First-principles data

NiSi2 (Cmce, orthorhombic) / r²SCAN / per-axis rms displacement of Ni atoms from equilibrium at 298 K: 0.068 Å / per-axis rms displacement of Si atoms from equilibrium at 298 K: 0.071 Å
CsYCdTe3 (Cmcm, orthorhombic) / r²SCAN+rVV10 / per-axis rms displacement of Cs atoms from equilibrium at 298 K: 0.161 Å / per-axis rms displacement of Y atoms from equilibrium at 298 K: 0.116 Å / per-axis rms displacement of Cd atoms from equilibrium at 298 K: 0.134 Å / per-axis rms displacement of Te atoms from equilibrium at 298 K: 0.119 Å
NaNdSe2 (R-3m) / r²SCAN+rVV10 / per-axis rms displacement of Na atoms from equilibrium at 298 K: 0.141 Å / per-axis rms displacement of Nd atoms from equilibrium at 298 K: 0.095 Å / per-axis rms displacement of Se atoms from equilibrium at 298 K: 0.097 Å
Dy3GaS6 (Cmc21, orthorhombic) / r²SCAN / per-axis rms displacement of Dy atoms from equilibrium at 298 K: 0.086 Å / per-axis rms displacement of Ga atoms from equilibrium at 298 K: 0.090 Å / per-axis rms displacement of S atoms from equilibrium at 298 K: 0.090 Å
Ca3MgO4 (Cmmm) / r²SCAN / per-axis rms displacement of Ca atoms from equilibrium at 298 K: 0.067 Å / per-axis rms displacement of Mg atoms from equilibrium at 298 K: 0.092 Å / per-axis rms displacement of O atoms from equilibrium at 298 K: 0.079 Å
NaC6O2Br4 (P21/c, monoclinic) / r²SCAN+rVV10 / per-axis rms displacement of Na atoms from equilibrium at 298 K: 0.176 Å / per-axis rms displacement of C atoms from equilibrium at 298 K: 0.131 Å / per-axis rms displacement of O atoms from equilibrium at 298 K: 0.155 Å / per-axis rms displacement of Br atoms from equilibrium at 298 K: 0.157 Å
Mg2Ni3O8 (C2/m, monoclinic) / r²SCAN+U / per-axis rms displacement of Mg atoms from equilibrium at 298 K: 0.076 Å / per-axis rms displacement of Ni atoms from equilibrium at 298 K: 0.056 Å / per-axis rms displacement of O atoms from equilibrium at 298 K: 0.071 Å
YPtAs (P63/mmc, hexagonal) / r²SCAN / per-axis rms displacement of Y atoms from equilibrium at 298 K: 0.088 Å / per-axis rms displacement of Pt atoms from equilibrium at 298 K: 0.092 Å / per-axis rms displacement of As atoms from equilibrium at 298 K: 0.082 Å
BaB6 (Pm-3m) / r²SCAN / per-axis rms displacement of Ba atoms from equilibrium at 298 K: 0.065 Å / per-axis rms displacement of B atoms from equilibrium at 298 K: 0.062 Å
Hf2NiRuSb2 (I-42d, tetragonal) / r²SCAN / per-axis rms displacement of Hf atoms from equilibrium at 298 K: 0.062 Å / per-axis rms displacement of Ni atoms from equilibrium at 298 K: 0.069 Å / per-axis rms displacement of Ru atoms from equilibrium at 298 K: 0.058 Å / per-axis rms displacement of Sb atoms from equilibrium at 298 K: 0.063 Å
CsTl2CdCl5 (I4/mcm, tetragonal) / r²SCAN+rVV10 / per-axis rms displacement of Cs atoms from equilibrium at 298 K: 0.176 Å / per-axis rms displacement of Tl atoms from equilibrium at 298 K: 0.208 Å / per-axis rms displacement of Cd atoms from equilibrium at 298 K: 0.160 Å / per-axis rms displacement of Cl atoms from equilibrium at 298 K: 0.177 Å
Cu2In2TeS3 (C2) / r²SCAN / per-axis rms displacement of Cu atoms from equilibrium at 298 K: 0.133 Å / per-axis rms displacement of In atoms from equilibrium at 298 K: 0.108 Å / per-axis rms displacement of Te atoms from equilibrium at 298 K: 0.103 Å / per-axis rms displacement of S atoms from equilibrium at 298 K: 0.103 Å
HfZr2Ni4Sb4 (I-42m, tetragonal) / r²SCAN / per-axis rms displacement of Hf atoms from equilibrium at 298 K: 0.063 Å / per-axis rms displacement of Zr atoms from equilibrium at 298 K: 0.063 Å / per-axis rms displacement of Ni atoms from equilibrium at 298 K: 0.071 Å / per-axis rms displacement of Sb atoms from equilibrium at 298 K: 0.069 Å
AgCuCdSiS4 (I-4, tetragonal) / r²SCAN / per-axis rms displacement of Ag atoms from equilibrium at 298 K: 0.159 Å / per-axis rms displacement of Cu atoms from equilibrium at 298 K: 0.137 Å / per-axis rms displacement of Cd atoms from equilibrium at 298 K: 0.130 Å / per-axis rms displacement of Si atoms from equilibrium at 298 K: 0.092 Å / per-axis rms displacement of S atoms from equilibrium at 298 K: 0.108 Å
MgHfN2 (Pnma) / r²SCAN / per-axis rms displacement of Mg atoms from equilibrium at 298 K: 0.071 Å / per-axis rms displacement of Hf atoms from equilibrium at 298 K: 0.056 Å / per-axis rms displacement of N atoms from equilibrium at 298 K: 0.068 Å
Sr3ZnPtO6 (R-3c, rhombohedral) / r²SCAN / per-axis rms displacement of Sr atoms from equilibrium at 298 K: 0.077 Å / per-axis rms displacement of Zn atoms from equilibrium at 298 K: 0.087 Å / per-axis rms displacement of Pt atoms from equilibrium at 298 K: 0.056 Å / per-axis rms displacement of O atoms from equilibrium at 298 K: 0.093 Å
K2CuNbSe4 (Fddd) / r²SCAN+rVV10 / per-axis rms displacement of K atoms from equilibrium at 298 K: 0.172 Å / per-axis rms displacement of Cu atoms from equilibrium at 298 K: 0.149 Å / per-axis rms displacement of Nb atoms from equilibrium at 298 K: 0.113 Å / per-axis rms displacement of Se atoms from equilibrium at 298 K: 0.147 Å
CsBaPS4 (Pnma, orthorhombic) / r²SCAN+rVV10 / per-axis rms displacement of Cs atoms from equilibrium at 298 K: 0.164 Å / per-axis rms displacement of Ba atoms from equilibrium at 298 K: 0.122 Å / per-axis rms displacement of P atoms from equilibrium at 298 K: 0.111 Å / per-axis rms displacement of S atoms from equilibrium at 298 K: 0.134 Å
trigonal Rb2GeF6 / r²SCAN / per-axis rms displacement of Rb atoms from equilibrium at 298 K: 0.134 Å / per-axis rms displacement of Ge atoms from equilibrium at 298 K: 0.107 Å / per-axis rms displacement of F atoms from equilibrium at 298 K: 0.141 Å
Mg4P6N12Se (I-43m) / r²SCAN / per-axis rms displacement of Mg atoms from equilibrium at 298 K: 0.078 Å / per-axis rms displacement of P atoms from equilibrium at 298 K: 0.054 Å / per-axis rms displacement of N atoms from equilibrium at 298 K: 0.069 Å / per-axis rms displacement of Se atoms from equilibrium at 298 K: 0.083 Å
Na2Gd2MgSi4O12F2 (P21/c, monoclinic) / r²SCAN / per-axis rms displacement of Na atoms from equilibrium at 298 K: 0.140 Å / per-axis rms displacement of Gd atoms from equilibrium at 298 K: 0.069 Å / per-axis rms displacement of Mg atoms from equilibrium at 298 K: 0.076 Å / per-axis rms displacement of Si atoms from equilibrium at 298 K: 0.067 Å / per-axis rms displacement of O atoms from equilibrium at 298 K: 0.089 Å / per-axis rms displacement of F atoms from equilibrium at 298 K: 0.088 Å
Lu4Zr3O12 (P1) / r²SCAN / per-axis rms displacement of Lu atoms from equilibrium at 298 K: 0.065 Å / per-axis rms displacement of Zr atoms from equilibrium at 298 K: 0.062 Å / per-axis rms displacement of O atoms from equilibrium at 298 K: 0.077 Å
BiGa3(BO3)4 (R32, rhombohedral) / r²SCAN / per-axis rms displacement of Bi atoms from equilibrium at 298 K: 0.075 Å / per-axis rms displacement of Ga atoms from equilibrium at 298 K: 0.063 Å / per-axis rms displacement of B atoms from equilibrium at 298 K: 0.068 Å / per-axis rms displacement of O atoms from equilibrium at 298 K: 0.080 Å
CoTiTeO6 (P-31c, trigonal) / r²SCAN+U / per-axis rms displacement of Co atoms from equilibrium at 298 K: 0.078 Å / per-axis rms displacement of Ti atoms from equilibrium at 298 K: 0.073 Å / per-axis rms displacement of Te atoms from equilibrium at 298 K: 0.060 Å / per-axis rms displacement of O atoms from equilibrium at 298 K: 0.075 Å